According to r2SCAN meta-GGA, MgZn2S2Te in P3m1 has a unit-cell volume of 141.2 Å³, a number of formula units Z of 1 and a volume per atom of 23.54 Å³.